crystal & symmetry & functional & result \\
\hline
La$_2$NiPdZn$_4$ & Amm2 & r2SCAN & single-crystal elastic constant C44 18.9 GPa; single-crystal elastic constant C55 32.5 GPa; single-crystal elastic constant C66 58.0 GPa \\
TiPdAl$_5$ & P4/mmm & r2SCAN & single-crystal elastic constant C11 215 GPa; single-crystal elastic constant C12 43.2 GPa; single-crystal elastic constant C13 86.9 GPa; single-crystal elastic constant C33 198 GPa; single-crystal elastic constant C44 65.7 GPa; single-crystal elastic constant C66 44.5 GPa \\
tripotassium tetrathiovanadate & Pnma & r2SCAN+rVV10 & single-crystal elastic constant C11 43.2 GPa; single-crystal elastic constant C12 18.0 GPa; single-crystal elastic constant C13 13.1 GPa; single-crystal elastic constant C22 31.6 GPa; single-crystal elastic constant C23 15.8 GPa; single-crystal elastic constant C33 38.5 GPa \\
YFeCrO$_5$ & P2$_1$/c & r2SCAN+U & single-crystal elastic constant C44 77.1 GPa; single-crystal elastic constant C55 81.9 GPa; single-crystal elastic constant C66 83.2 GPa; single-crystal elastic constant C15 0.7 GPa; single-crystal elastic constant C25 -4.1 GPa; single-crystal elastic constant C35 5.6 GPa \\